1. W3Mo (Pm-3n): r²SCAN lowest zone-centre optic mode frequency (negative when imaginary) 98.18 cm^-1, average linear thermal expansion coefficient at room temperature 4.330 ppm/°C, average Grüneisen parameter at room temperature 1.619, CP(T = 300 K) 95.92 J/(mol K), entropy at 298.15 K 130.60 J/(mol K)
2. Cd3BeSe2Te2 (Cmm2): PET-OMAD-S (machine-learned potential) lowest zone-centre optic mode frequency (negative when imaginary) 37.66 cm^-1, average linear thermal expansion coefficient at room temperature 5.915 ppm/°C, average Grüneisen parameter at room temperature 0.624, CP(T = 300 K) 188.24 J/(mol K), entropy at 298.15 K 325.36 J/(mol K)
3. HgAl2Te4 (I-4): PBEsol lowest zone-centre optic mode frequency (negative when imaginary) 41.98 cm^-1, average linear thermal expansion coefficient at room temperature 8.814 ppm/°C, average Grüneisen parameter at room temperature 0.649, CP(T = 300 K) 165.76 J/(mol K), entropy at 298.15 K 294.98 J/(mol K)
4. CrB3 (R-3m): r²SCAN lowest zone-centre optic mode frequency (negative when imaginary) 291.9 cm^-1, average linear thermal expansion coefficient at room temperature 3.828 ppm/°C, average Grüneisen parameter at room temperature 0.979, CP(T = 300 K) 57.88 J/(mol K), entropy at 298.15 K 38.160 J/(mol K)